Task: estimate the DFT (r2SCAN) result for Rh5Ga2Ge (space group Pbam).
Answer: CIE 1976 lightness 83, CIE a* -1, color parameter b* 3 and C* value in CIELAB color space 3

Task: estimate the r2SCAN with HSE06 band edges result for a K_Na center in KNa2P3O9 (space group P-1) (site 2i at 0.29 0.22 0.49, in the growth that favours it most).
Answer: defect formation enthalpy with the Fermi energy at midgap 0.32 eV

Q: What does DFT (r2SCAN) give for La2RhZn3 (space group Pmm2)?
A: The avg. Bader vol. (La) is 23.2 Å3, the avg. Bader vol. (Rh) is 24.9 Å3 and the avg. Bader vol. (Zn) is 21.2 Å3.

Q: What does r2SCAN+rVV10 give for CsK2VSe4 (space group Pnma)?
A: The E_form is -1.3 eV/atom.

Task: estimate the DFT (r2SCAN) result for Rb2AgNbO4 (space group I-4).
Answer: number of electrons in occupied 2p states per O atom 5.0 and mean energy of the filled oxygen 2p states measured from the valence band edge -2.71 eV

Q: What does r2SCAN with HSE06 band edges give for Co on Ti's site in Ca4TiN4 (space group P-1) (in the growth that favours it most)?
A: The energy of formation for net charge -3 with the electron chemical potential at the VBM is 8.69 eV.

Q: What does DFT (PBEsol) give for Li10N3Br (space group P-6m2) (+1% biaxial strain in the (0001) plane) (remark: without LO-TO splitting)?
A: The highest Γ-point phonon frequency is 712 cm^-1.

Task: estimate the DFT (PBEsol) result for Al4S4TeSe (space group Imm2).
Answer: minimum optical phonon frequency ω_min at the Γ point (imaginary modes negative) 54.94 cm^-1, mean clamped-ion dielectric constant 5.398 and static refractive index n(0) averaged over directions 2.323